Computed values

1. monoclinic NbS2Cl2 (C2/m, No. 12): r2SCAN+rVV10 Nb RMS displacement per axis at 298 K 0.087 angstrom, S RMS displacement per axis at 298 K 0.111 angstrom, Cl RMS displacement per axis at 298 K 0.108 angstrom
2. monoclinic RuPS (P2_1/c, No. 14): r2SCAN Ru RMS displacement per axis at 298 K 0.047 angstrom, P RMS displacement per axis at 298 K 0.057 angstrom, S RMS displacement per axis at 298 K 0.056 angstrom
3. orthorhombic BaLaAgSe2S (Cmcm, No. 63): r2SCAN+rVV10 Ag RMS displacement per axis at 298 K 0.118 angstrom, Ba RMS displacement per axis at 298 K 0.110 angstrom, La RMS displacement per axis at 298 K 0.089 angstrom, Se RMS displacement per axis at 298 K 0.100 angstrom, S RMS displacement per axis at 298 K 0.095 angstrom
4. tetragonal Be2SnGeP4 (I-4, No. 82): r2SCAN Be RMS displacement per axis at 298 K 0.089 angstrom, Sn RMS displacement per axis at 298 K 0.078 angstrom, Ge RMS displacement per axis at 298 K 0.076 angstrom, P RMS displacement per axis at 298 K 0.077 angstrom
5. hexagonal cesium calcium sulfide Cs6CaS4 (P6_3mc, No. 186): r2SCAN+rVV10 Cs RMS displacement per axis at 298 K 0.176 angstrom, Ca RMS displacement per axis at 298 K 0.134 angstrom, S RMS displacement per axis at 298 K 0.156 angstrom
6. LiUO2(PO4)·4H2O (P4/n): r2SCAN+rVV10 Li RMS displacement per axis at 298 K 0.148 angstrom, U RMS displacement per axis at 298 K 0.096 angstrom, H RMS displacement per axis at 298 K 0.191 angstrom, P RMS displacement per axis at 298 K 0.100 angstrom, O RMS displacement per axis at 298 K 0.138 angstrom
7. rhombohedral sodium acid fluoride (NaHF2) (R-3m, No. 166): r2SCAN Na RMS displacement per axis at 298 K 0.144 angstrom, H RMS displacement per axis at 298 K 0.169 angstrom, F RMS displacement per axis at 298 K 0.152 angstrom
8. tetragonal Hf2FePtBi2 intermetallic (I-42d, No. 122): r2SCAN Hf RMS displacement per axis at 298 K 0.068 angstrom, Fe RMS displacement per axis at 298 K 0.068 angstrom, Pt RMS displacement per axis at 298 K 0.067 angstrom, Bi RMS displacement per axis at 298 K 0.068 angstrom
9. monoclinic K2AuPO4 (P2_1/m, No. 11): r2SCAN K RMS displacement per axis at 298 K 0.142 angstrom, Au RMS displacement per axis at 298 K 0.120 angstrom, P RMS displacement per axis at 298 K 0.108 angstrom, O RMS displacement per axis at 298 K 0.140 angstrom
10. (VO)2P2O7 (Pbcn): r2SCAN+U V RMS displacement per axis at 298 K 0.063 angstrom, P RMS displacement per axis at 298 K 0.063 angstrom, O RMS displacement per axis at 298 K 0.088 angstrom
11. cubic Co2VGa intermetallic (Fm-3m, No. 225): r2SCAN Co RMS displacement per axis at 298 K 0.065 angstrom, V RMS displacement per axis at 298 K 0.059 angstrom, Ga RMS displacement per axis at 298 K 0.064 angstrom
12. cubic magnesium nickel oxide Mg6NiO8 (Fm-3m, No. 225): r2SCAN+U Mg RMS displacement per axis at 298 K 0.064 angstrom, Ni RMS displacement per axis at 298 K 0.048 angstrom, O RMS displacement per axis at 298 K 0.063 angstrom
13. Ag4SnP10 (R3m): r2SCAN Ag RMS displacement per axis at 298 K 0.110 angstrom, Sn RMS displacement per axis at 298 K 0.095 angstrom, P RMS displacement per axis at 298 K 0.088 angstrom
14. Ba3Al2Sn2 (Immm): r2SCAN Ba RMS displacement per axis at 298 K 0.113 angstrom, Al RMS displacement per axis at 298 K 0.116 angstrom, Sn RMS displacement per axis at 298 K 0.107 angstrom
15. rhombohedral zinc fluorotitanate (ZnTiF6) (R-3, No. 148): r2SCAN Zn RMS displacement per axis at 298 K 0.093 angstrom, Ti RMS displacement per axis at 298 K 0.084 angstrom, F RMS displacement per axis at 298 K 0.122 angstrom
16. Ba10MnRu4O20 (I4/mmm): r2SCAN+U Ba RMS displacement per axis at 298 K 0.078 angstrom, Mn RMS displacement per axis at 298 K 0.061 angstrom, Ru RMS displacement per axis at 298 K 0.056 angstrom, O RMS displacement per axis at 298 K 0.089 angstrom
17. Rb2NaP (P63/mmc): r2SCAN+rVV10 Rb RMS displacement per axis at 298 K 0.165 angstrom, Na RMS displacement per axis at 298 K 0.167 angstrom, P RMS displacement per axis at 298 K 0.134 angstrom
18. FeAlF6 (R-3): r2SCAN+U Fe RMS displacement per axis at 298 K 0.068 angstrom, Al RMS displacement per axis at 298 K 0.069 angstrom, F RMS displacement per axis at 298 K 0.097 angstrom
19. Ni (Fm-3m): r2SCAN Ni RMS displacement per axis at 298 K 0.066 angstrom
20. monoclinic barium calcium aluminum arsenide Ba2CaAl2As4 (C2/m, No. 12): r2SCAN+rVV10 Ba RMS displacement per axis at 298 K 0.107 angstrom, Ca RMS displacement per axis at 298 K 0.098 angstrom, Al RMS displacement per axis at 298 K 0.095 angstrom, As RMS displacement per axis at 298 K 0.093 angstrom
21. monoclinic cerium(III) vanadium(III) oxide (CeVO3) (P2_1/c, No. 14): r2SCAN+U Ce RMS displacement per axis at 298 K 0.070 angstrom, V RMS displacement per axis at 298 K 0.057 angstrom, O RMS displacement per axis at 298 K 0.079 angstrom
22. monoclinic yttrium gallium oxide YGaO3 (C2/c, No. 15): r2SCAN Y RMS displacement per axis at 298 K 0.077 angstrom, Ga RMS displacement per axis at 298 K 0.071 angstrom, O RMS displacement per axis at 298 K 0.088 angstrom
23. monoclinic calcium pentafluoroaluminate (CaAlF5) (P2_1/c, No. 14): r2SCAN Ca RMS displacement per axis at 298 K 0.084 angstrom, Al RMS displacement per axis at 298 K 0.077 angstrom, F RMS displacement per axis at 298 K 0.118 angstrom
24. monoclinic Ag4MnGe2S7 (Cc, No. 9): r2SCAN Ag RMS displacement per axis at 298 K 0.192 angstrom, Mn RMS displacement per axis at 298 K 0.136 angstrom, Ge RMS displacement per axis at 298 K 0.110 angstrom, S RMS displacement per axis at 298 K 0.131 angstrom